{"formula": "NbV₄C₅", "sg": "No. 139", "xc": "DFT (PBE)", "volume of the unit cell [Å³]": 190.7, "number of formula units Z": 2}
{"formula": "FeScBa₂O₆", "sg": "No. 225", "xc": "SevenNet-l3i5 (machine-learned potential)", "volume of the unit cell [Å³]": 542.1, "number of formula units Z": 4}
{"formula": "VO(AsO4)", "sg": "Cc", "xc": "r²SCAN+rVV10", "volume of the unit cell (28 atoms) [Å³]": 339.4, "volume per atom [Å³]": 12.12}
{"formula": "Mg3RhGa2", "sg": "Immm", "xc": "HSEsol", "remark": "doubtful: it relaxed to a cell whose proportions differ from the given one's by over 8%", "volume of the unit cell (Z = 2) [Å³]": 211.2}